DFT results

With PET-OMAD-S (machine-learned potential), we obtain for Mg6SSe2Te3 (Pm, No. 6) (ε_biax = +2.4% in the (100) plane) a volume of 29.4 Å³ per atom.